| Formula | Functional | Areal energy density of the interface [J/m^2] |
|---|---|---|
| W2B/GaN(0001) | r2SCAN | 2.39 |
| Ta2AlC/AlSb(001) | r2SCAN | 1.39 |
| Ru/CdSe(0001) | r2SCAN | 1.49 |
| WSi2/H-terminated diamond(110) | r2SCAN | 1.40 |